## AgGeTeO6 [C2/c]
r2SCAN and HSE06 results
static permittivity: 10.7

## C4H21NO6 [P21/m], at 2 GPa
r2SCAN+D3(BJ) results
remark: doubtful: two programs disagree under rVV10
hole mass (harmonic mean over directions): 3.640 m_e

## Cu5Si2S7 [Cc], neutral vacancy on the Cu sublattice, site 4a at 0.21 0.34 0.07, Cu-rich
r2SCAN results
unrelaxed formation energy: 1.02 eV
change of net moment: 0.0 μB

## Be2GeO4 [I-4], (103) surface
r2SCAN results
remark: may be polar
surface energy: 1.78 J/m²

## vanadium cobalt nickel silicide VCo2NiSi5 [P3m1], As substituting for Si (site 1 of 5), 1 in 20
HSE06 results
substitution energy: 0.65 eV

## V5Ta intermetallic [P-62m]
HSE06 results
computed band gap: 0.00 eV

## Fm-3m Li2O(111)/R-3m Sb2Te3(0001) stack
r2SCAN+rVV10 results
work of separation: 0.29 J/m²
shortest distance across: 2.88 Å
interface dipole: -0.53 eV

## Ba3Ca4Ag4 intermetallic [Immm]
r2SCAN results
resistivity times mean free path along worst axis: 29.9 ×10⁻¹⁶ Ω m²